Simulation summary

With r2SCAN meta-GGA, we obtain for Ta4WGe3 (tantalum tungsten germanide) in I4/mcm a magnetic moment of 0.00 Bohr magnetons per atom.
Calculations on Cu2Ti3O7 (copper titanium oxide) in P-1 with HSE06 hybrid DFT yield a magnetic moment of 0.00 Bohr magnetons per atom.
Calculations on Ti2F7 (titanium fluoride) in I4/mmm with r2SCAN+U (remark: the magnetic order is undecided) yield a magnetic moment of 0.11 Bohr magnetons per atom.
With r2SCAN+rVV10, we obtain for HoScO2Cl2 in P21/m (remark: 4f moments left out) a magnetic moment of 0.00 Bohr magnetons per atom.
With r2SCAN+rVV10, we obtain for Cs2Zn3TeS3 in C2/m a magnetic moment of 0.00 Bohr magnetons per atom.
With r2SCAN+rVV10, we obtain for ordered KScSe1.5S0.5 in P21/m a magnetic moment of 0.00 Bohr magnetons per atom.
With r2SCAN+U, we obtain for α-manganese(II) molybdate a magnetic moment of 0.00 Bohr magnetons per atom.
With r2SCAN meta-GGA, we obtain for ScAuGe in P63mc a magnetic moment of 0.00 Bohr magnetons per atom.
With DFT (PBE), we obtain for cubic tin(IV) oxide in Pa-3 a magnetic moment of 0.00 Bohr magnetons per atom.
Calculations on Zr2BeP2 (zirconium beryllium phosphide) in P63/mmc with rev-vdW-DF2 yield a magnetic moment of 0.00 Bohr magnetons per atom.
Calculations on LiPbF3 (lithium lead fluoride) in Pnma with r2SCAN+rVV10 yield a magnetic moment of 0.00 Bohr magnetons per atom.
With r2SCAN meta-GGA, we obtain for intermetallic WRu2Zn in Fm-3m a magnetic moment of 0.00 Bohr magnetons per atom.
Calculations on NaSnAs (sodium tin arsenide) in P63mc with r2SCAN+rVV10 yield a magnetic moment of 0.00 Bohr magnetons per atom.
With DFT (PBEsol), we obtain for InAsO4 in P3121 a magnetic moment of 0.00 Bohr magnetons per atom.
Calculations on NaCuFe2S4 (sodium copper iron sulfide) in I-42m with r2SCAN meta-GGA yield a magnetic moment of 0.00 Bohr magnetons per atom.
Calculations on phosphorus(V) oxide (P2O5) in R-3m with r2SCAN+rVV10 yield a magnetic moment of 0.00 Bohr magnetons per atom.
Calculations on SnCl3 (tin chloride) in P312 with r2SCAN meta-GGA yield a magnetic moment of 0.00 Bohr magnetons per atom.
With r2SCAN meta-GGA, we obtain for BaFe2Se4 (barium iron selenide) in I4/m a magnetic moment of 0.00 Bohr magnetons per atom.
Calculations on KCuP in P63/mmc with r2SCAN+rVV10 yield a magnetic moment of 0.00 Bohr magnetons per atom.
With r2SCAN+rVV10, we obtain for Pb3Sb2Te6 in R-3m a magnetic moment of 0.00 Bohr magnetons per atom.
With HSE06 hybrid DFT, we obtain for Pb2(C2O4)Cl2 in C2/m a magnetic moment of 0.00 Bohr magnetons per atom.
With r2SCAN+rVV10, we obtain for Li2Tl2HfSe4 in P42/nnm a magnetic moment of 0.00 Bohr magnetons per atom.
With r2SCAN meta-GGA, we obtain for Hf2ZnC (hafnium zinc carbide) in Cmcm a magnetic moment of 0.00 Bohr magnetons per atom.
Calculations on NaAl2Ge (sodium aluminum germanide) in Cmcm with r2SCAN meta-GGA yield a magnetic moment of 0.00 Bohr magnetons per atom.
With r2SCAN meta-GGA, we obtain for NaTi2Cd2C (sodium titanium cadmium carbide) in P63/mmc a magnetic moment of 0.00 Bohr magnetons per atom.
Calculations on Ba3Ag2AuSb3 in Cmcm with DFT (PBE) yield a magnetic moment of 0.00 Bohr magnetons per atom.
Calculations on hafnium tungstate (HfW2O8) in P-3m1 with r2SCANh yield a magnetic moment of 0.00 Bohr magnetons per atom.
Calculations on intermetallic Rb2Au2Cd in Immm with r2SCAN meta-GGA yield a magnetic moment of 0.00 Bohr magnetons per atom.
Calculations on calcium scandium oxide (CaSc2O4) in Cmcm with r2SCAN meta-GGA yield a magnetic moment of 0.00 Bohr magnetons per atom.
With r2SCAN+U, we obtain for MnPa2O6 (manganese protactinium oxide) in Cmcm a magnetic moment of 0.00 Bohr magnetons per atom.
Calculations on Swarts reagent (SbF3) in Pmmn with HSE06+D3 yield a magnetic moment of 0.00 Bohr magnetons per atom.
Calculations on Gd2SbO4Br in P4/mmm with r2SCAN+rVV10 yield a magnetic moment of 0.00 Bohr magnetons per atom.